Computed values

Pd<sub>2</sub>B in C2/m was studied in HSEsol, where its theoretical band-gap energy equals 0.00 eV.
KSbH<sub>2</sub>Br<sub>8</sub> in P-1 was studied in HSE06, where its theoretical band-gap energy equals 1.92 eV.
Within r2SCAN, Ta<sub>6</sub>PtAl<sub>2</sub> in P-62m is found to have a theoretical band-gap energy of 0.00 eV.
Pd6SiBi2 in Immm was studied in r2SCAN, where its theoretical band-gap energy equals 0.00 eV.
Within B3LYP, beta-lead dioxide (+1.5% [100] uniaxial strain) (remark: doubtful) is found to have a theoretical band-gap energy of 0.19 eV. In experiments on unstrained PbO2 (β, P42/mnm), the optical gap is 1.7 eV.
Within HSE06, Al<sub>3</sub>BS<sub>6</sub> in Pmn2<sub>1</sub> is found to have a theoretical band-gap energy of 3.05 eV.
LaNi in Cmcm (under biaxial strain of -2% in the (001) plane) was studied in HSE06, where its theoretical band-gap energy equals 0.00 eV. Experiment gives unstrained LaNi (Cmcm) a band gap of 0 eV (a metal, no gap).
Within PBEsol+DMFT, Ba2MnSeO6 in P4/mmm (remark: not the ground state) is found to have a theoretical band-gap energy of 0.00 eV.
Within r²SCAN+rVV10, Cs<sub>6</sub>H<sub>2</sub>Br<sub>3</sub>Cl in C2/m is found to have a theoretical band-gap energy of 3.66 eV.
Within HSE06, BaSr<sub>2</sub>(PO<sub>4</sub>)<sub>2</sub> in R-3m is found to have a theoretical band-gap energy of 7.37 eV.
LiCa<sub>3</sub>OsO<sub>6</sub> in R-3c was studied in revPBE, where its theoretical band-gap energy equals 0.96 eV.
Within G0W0 with spin-orbit coupling, Mg<sub>3</sub>ZnSe<sub>4</sub> in Pmn2<sub>1</sub> is found to have a theoretical band-gap energy of 4.06 eV.
Within HSE06, Th<sub>3</sub>AsN<sub>3</sub> in R-3 is found to have a theoretical band-gap energy of 0.97 eV.
NaBaSbS<sub>3</sub> in P2<sub>1</sub>/c was studied in HSE06, where its theoretical band-gap energy equals 2.74 eV.
Within r2SCAN, Fe8Si in I4/mmm is found to have a theoretical band-gap energy of 0.00 eV.
Within HSE06, Rb<sub>2</sub>SrRu<sub>2</sub>O<sub>7</sub> in I4/mmm is found to have a theoretical band-gap energy of 1.75 eV.